Simulation summary

Within HSE06, Fe1 Li1 O4 Si1 (Pnma) is found to have a calculated E_gap of 4.00 eV.

Zn substituting for Cr in Cr3Ge (Pm-3n) (1 in 24) was studied in LDA, where its DOS within ~0.4 eV of E_F equals 0.805 states/eV per atom.

Ca3 Cu2 Mg1 (P4/mmm) was studied in r2SCAN+D3(BJ), where its V/N equals 24.3 Å^3/atom.

Within HSE06, Ba1 Nb2 O6 Ti2 (I4/mmm) is found to have a calculated E_gap of 0.00 eV.